We ran r²SCAN+rVV10 on P-6m2 WN(10-10) with a Fm-3m TaC(100) overlayer and found that its interfacial work of separation is 1.25 J m⁻², its minimum interfacial distance is 2.36 angstrom and its contact potential difference is -1.34 eV.